| crystal | symmetry | case | functional | average nearest-neighbour interatomic distance [Å] | distance between the top and bottom atomic planes of the slab [Å] | shortest interatomic distance d_min [Å] |
|---|---|---|---|---|---|---|
| Ga3P2As | I-4m2 | (100) surface, 3.9 Å film | LDA | 2.286 | 4.374 | 2.256 |